First-principles data

With r²SCAN, we obtain for ordered YMg$_{0.5}$Zn$_{0.5}$ (P4/mmm) an energy above hull (E$_{hull}$) of 41 meV atom⁻¹, a cohesive energy (E$_{coh}$) of 3.06 eV atom⁻¹, a DOS(E$_{F}$) of 0.89 per eV per atom, a Sommerfeld parameter γ from the bare DOS at E$_{F}$ of 4.22 mJ/(mol K²) and a volumetric mass density of 4.45 g/cc.

Calculations on O5 Ru1 W1 (110) (Pmma) (d$_{slab}$ = 4.0 Å) with PBEsol+DMFT yield an electronic specific heat coefficient C$_{el}$/T of 5.649 mJ/(mol K²).

Calculations on Li1 O9 P3 Pb1 (P$\bar{1}$) with r²SCAN yield a vibrational entropy at 50 K of 28 J/(mol K), a vibrational entropy at 100 K of 78 J/(mol K), a vibrational entropy at 200 K of 174 J/(mol K), a vibrational entropy at 298 K of 255 J/(mol K), a vibrational entropy at 600 K of 441 J/(mol K) and a vibrational entropy at 1000 K of 602 J/(mol K).

Calculations on Ag2 S1 Se2 Te1 (Cc) with r2SCAN+rVV10 yield a vibrational entropy at 50 K of 58.2 J/(mol K), a vibrational entropy at 100 K of 124.2 J/(mol K), a vibrational entropy at 200 K of 213.0 J/(mol K), a vibrational entropy at 298 K of 269.4 J/(mol K), a vibrational entropy at 600 K of 372.0 J/(mol K) and a vibrational entropy at 1000 K of 447.6 J/(mol K).